Calculated properties

1. InGaZnO4 in P2/m, F on O's site next to Sn on Ga's site, an ordered alloy: DFT-HSE06 metastable donor level (+/0) above Ev 2.34 eV, metastable donor level (+/0) below Ec 0.65 eV
2. rutile TiO2 in P42/mnm, vacancy of O next to a vacancy of O: DFT-HSE06 (remark: sensitive to the host's soft mode) metastable triple donor level (3+/2+) above Ev 3.16 eV, metastable triple donor level (3+/2+) below Ec 0.22 eV, metastable double donor level (2+/+) above Ev 3.19 eV, metastable double donor level (2+/+) below Ec 0.19 eV, metastable donor level (+/0) above Ev 3.05 eV, metastable donor level (+/0) below Ec 0.34 eV
3. wurtzite BeO, missing oxygen atom: DFT-r2SCAN metastable acceptor level (0/-) above Ev 7.71 eV, metastable double acceptor level (-/2-) above Ev 7.61 eV, metastable triple acceptor level (2-/3-) above Ev 8.11 eV
4. cubic Sc2O3, vacancy–nitrogen complex (v_O–N_O): DFT-r2SCAN metastable transition level (5+/4+) above Ev -0.26 eV, metastable transition level (4+/3+) above Ev 0.82 eV, metastable triple donor level (3+/2+) above Ev 0.49 eV
5. sinoite (Si2N2O), phosphorus-on-silicon substitution: DFT-HSE06 metastable donor level (+/0) above Ev 5.40 eV, metastable donor level (+/0) below Ec 1.21 eV, metastable acceptor level (0/-) above Ev 3.97 eV, metastable acceptor level (0/-) below Ec 2.64 eV, metastable double acceptor level (-/2-) above Ev 6.38 eV, metastable double acceptor level (-/2-) below Ec 0.23 eV
6. sapphire (Al2O3), oxygen–oxygen complex (O_i–O_i): DFT-HSE06 (remark: O_i–O_i(-4) may not be converged) metastable transition level (3-/4-) above Ev 4.11 eV, metastable transition level (3-/4-) below Ec 4.00 eV
7. ZB GaAs, oxygen–nitrogen complex (O_As–N_As): DFT-HSE06 metastable donor level (+/0) above Ev 0.92 eV, metastable donor level (+/0) below Ec 0.43 eV